First-principles data

- alpha-MnF4: derived from the RPA on the spins' coupling (on r²SCAN+U's orbitals) (remark: too small to rank the orders) abs(ΔE_RPA) between FM and the lowest-lying non-FM ordering 4.6 meV per magnetic atom